Calculated properties

Q: What does r²SCAN shifted to the HSE06 gap give for Rb2RhAgH6 in P-3m1?
A: The refractive index n (λ → ∞) is 1.90, the ε∞ is 3.61, the refractive index at a wavelength of 589 nm is 1.98, the long-wavelength birefringence is 0.263, the birefringence at a wavelength of 589 nm is 0.348 and the νd is 14.

Task: estimate the r²SCAN+rVV10 shifted to the HSE06 gap result for C14H10N2O5Zn in P2/c.
Answer: refractive index n (λ → ∞) 1.88, ε∞ 3.53, refractive index at a wavelength of 589 nm 1.99, long-wavelength birefringence 0.576, birefringence at a wavelength of 589 nm 0.728 and νd 8.9

Q: What does r²SCAN shifted to the HSE06 gap give for BaZnO2 in Cmcm?
A: The refractive index n (λ → ∞) is 1.96, the ε∞ is 3.84, the refractive index at a wavelength of 589 nm is 2.00, the long-wavelength birefringence is 0.071, the birefringence at a wavelength of 589 nm is 0.079 and the νd is 31.

Task: estimate the r²SCAN shifted to the HSE06 gap result for YTa3Se6 in P6_322.
Answer: refractive index n (λ → ∞) 3.46, ε∞ 12.0, refractive index at a wavelength of 589 nm 4.31, long-wavelength birefringence 0.402, birefringence at a wavelength of 589 nm 1.296 and photon energy hν at the 1 per micron onset of direct absorption 1.36 eV

Task: estimate the r²SCAN shifted to the HSE06 gap result for Rb4ZnH6 in Cm.
Answer: refractive index n (λ → ∞) 1.64, ε∞ 2.69, refractive index at a wavelength of 589 nm 1.69, long-wavelength birefringence 0.020, birefringence at a wavelength of 589 nm 0.027 and νd 19

Task: estimate the r²SCAN+rVV10 shifted to the HSE06 gap result for Pb2Br3F in C2/m.
Answer: refractive index n (λ → ∞) 2.15, ε∞ 4.62, refractive index at a wavelength of 589 nm 2.24, long-wavelength birefringence 0.015, birefringence at a wavelength of 589 nm 0.018 and νd 17

Task: estimate the r²SCAN shifted to the HSE06 gap result for BiTiSbO6 in P312.
Answer: refractive index n (λ → ∞) 2.23, ε∞ 4.95, refractive index at a wavelength of 589 nm 2.31, long-wavelength birefringence 0.037, birefringence at a wavelength of 589 nm 0.030 and νd 19

Task: estimate the r²SCAN shifted to the HSE06 gap result for Ca6N3Br2F in P-3m1.
Answer: refractive index n (λ → ∞) 2.09, ε∞ 4.35, refractive index at a wavelength of 589 nm 2.18, long-wavelength birefringence 0.030, birefringence at a wavelength of 589 nm 0.030 and νd 15

Task: estimate the r²SCAN+rVV10 shifted to the HSE06 gap result for Ba2FeSe3 in Pnma.
Answer: refractive index n (λ → ∞) 2.30, ε∞ 5.30, refractive index at a wavelength of 589 nm 2.47, long-wavelength birefringence 0.051, birefringence at a wavelength of 589 nm 0.129 and photon energy hν at the 1 per micron onset of direct absorption 2.46 eV

Q: What does r²SCAN+rVV10 shifted to the HSE06 gap give for KCeGeSe4 in P2_1?
A: The refractive index n (λ → ∞) is 2.26, the ε∞ is 5.09, the refractive index at a wavelength of 589 nm is 2.36, the long-wavelength birefringence is 0.107, the birefringence at a wavelength of 589 nm is 0.139 and the photon energy hν at the 1 per micron onset of direct absorption is 2.58 eV.

Task: estimate the r²SCAN shifted to the HSE06 gap result for NaSnVO5 in C2/c.
Answer: refractive index n (λ → ∞) 1.93, ε∞ 3.73, refractive index at a wavelength of 589 nm 1.98, long-wavelength birefringence 0.076, birefringence at a wavelength of 589 nm 0.085 and νd 25

Q: What does r²SCAN+rVV10 shifted to the HSE06 gap give for RbSmSe2 in R-3m?
A: The refractive index n (λ → ∞) is 2.27, the ε∞ is 5.15, the refractive index at a wavelength of 589 nm is 2.42, the long-wavelength birefringence is 0.116, the birefringence at a wavelength of 589 nm is 0.161 and the νd is 11.